* VTe2 (vanadium ditelluride) (space group P-3m1): rVV10 net magnetic moment μ 0.4 Bohr magnetons per atom
* La3Ag2Al9 (space group Immm): r²SCAN ρλ along the worst axis 31.0 ×10⁻¹⁶ Ω m²
* ScInMo2O8 (space group P-3m1): r²SCAN+U nearest-neighbour Mo–O distance 1.72 Å, nearest-neighbour Sc–O distance 2.09 Å, nearest-neighbour In–O distance 2.91 Å
* O-phase Ti2NbAl: r²SCAN ε1 at 633 nm 2.5, absorptive part ε2 of the complex permittivity for 633 nm light 24
* Pd4Cu2Zn (space group P1): r²SCAN nearest-neighbour spacing d(Cu–Cu) 2.38 Å, nearest-neighbour Cu–Zn distance 2.43 Å, nearest-neighbour Pd–Zn distance 2.46 Å, nearest-neighbour Pd–Cu distance 2.48 Å
* ZnTa2O6 (space group Pbcn), at 600 K: r²SCAN third- to second-order force ratio F3/F2 in percent at classical thermal displacements 20, percentage share of four-phonon interactions in the scattering of heat-conducting phonons 16, percentage contribution of tunneling to thermal conductivity 43
* ordered TiGe0.75Si0.25 (space group P21/m): r²SCAN root mean square displacement (RMSD) of Ti along the crystallographic a axis at 298 K 0.066 Å, rms vibrational amplitude of Ti in the b direction at 298 K 0.070 Å, rms thermal displacement of Ti atoms parallel to c at 298 K 0.067 Å, root mean square displacement (RMSD) of Ge along the crystallographic a axis at 298 K 0.067 Å, rms vibrational amplitude of Ge in the b direction at 298 K 0.063 Å, rms thermal displacement of Ge atoms parallel to c at 298 K 0.070 Å
* Ca4As2Se (space group Fd-3m): r²SCAN+rVV10 electric field gradient Vzz at Ca -1.41 ×10²¹ V/m², ηQ(Ca) 0.00, magnitude of e²qQ/h at the Ca site 1.39 MHz, highest Ca NQR frequency 0.298 MHz, electric field gradient Vzz at As -6.54 ×10²¹ V/m², ηQ(As) 0.00
* YAP (yttrium orthoaluminate): r²SCAN0, of the electrons alone, at long wavelengths birefringence magnitude 0.024, refractive index 1.886 [experiment: size of the birefringence = 0.017 (single crystal, at 589 nm), refractive index = 1.95 (single crystal, at 370 nm, Ce-activated)]
* Ba3NiRu2O9 (space group P-3m1): r²SCAN+U first-order pressure coefficient of the electronic gap -3.3 meV/GPa, theoretical dE_g/d ln V 0.49 eV, theoretical direct band gap deformation potential ∂Eg,dir/∂ln V 0.49 eV, fractional change in magnetic moment per fractional change in volume 0.25, B 152 GPa
* WPt12Ga3 (space group P4/mmm): r²SCAN abs(m_spin) on W (SOC) 0.12 μB, spin contribution to the total magnetic moment with SOC 0.12 μB per formula unit
* InAlSe3 (space group C2/m): HSE06 theoretical band gap of the monolayer 2.14 eV
* HfTa5Nb4 (space group P4/mmm): r²SCAN absorption cross section per unit volume of a small sphere in water from 400 to 700 nm 17 μm²/μm³, absorption cross section per unit volume of a small sphere in water from 700 to 1350 nm 3.7 μm²/μm³
* KYMnS3 (space group Cmcm): r²SCAN+rVV10 average atomic basin volume of potassium from Bader analysis 21.4 Å^3, average atomic basin volume of yttrium from Bader analysis 14.3 Å^3, average atomic basin volume of manganese from Bader analysis 12.9 Å^3, average atomic basin volume of sulfur from Bader analysis 32.8 Å^3
* Ti3SnH (space group Pm-3m): r²SCAN electric field gradient Vzz at H 0.01 ×10²¹ V/m²
* Hf2Zn3Ga (space group Fmmm): r²SCAN absorption cross section per unit volume of a small sphere in water from 400 to 700 nm 14 μm²/μm³, absorption cross section per unit volume of a small sphere in water from 700 to 1350 nm 5.7 μm²/μm³